Calculated properties

With GGA-PBEsol, we obtain for Al3P2Sb in I-4m2 (-0.8% biaxial strain in the (001) plane) (remark: doubtful) a phonon thermal conductivity along the c-axis at 300 K of 13.59 W m-1 K-1.
With PBE+D3(BJ), we obtain for CdCl2-type CdBr<sub>2</sub> (remark: doubtful) a phonon thermal conductivity along the c-axis at 300 K of 0.644 W m-1 K-1.
With GGA-PBEsol, we obtain for O3-RhNaO<sub>2</sub> (remark: doubtful) a phonon thermal conductivity along the c-axis at 300 K of 8.052 W m-1 K-1.
With GGA-PBEsol, we obtain for GeSi<sub>3</sub> in P3m1 (biaxially strained by -0.8% in the (0001) plane) (remark: doubtful) a phonon thermal conductivity along the c-axis at 300 K of 41.07 W m-1 K-1. Experimentally, Si0.75Ge0.25 (alloy, amorphous) has a thermal conductivity of 0.76 W/(m K) (298 K, sputtered film, out-of-plane).
Calculations on CdCl<sub>2</sub> in R-3m (biaxially strained by -1.2% in the (0001) plane) with PBE+D3(BJ) (remark: doubtful) yield a phonon thermal conductivity along the c-axis at 300 K of 0.867 W m-1 K-1.